Calculated properties

compound, symmetry, theory, remark, formation energy [eV/atom]
SnTe2, P-3m1, PBEsol+D3(BJ), doubtful: it includes the strain energy of another functional's geometry, -0.14
rhombohedral double perovskite Ba2BiTaO6, -, r2SCAN+D3(BJ)-ATM, -, -2.81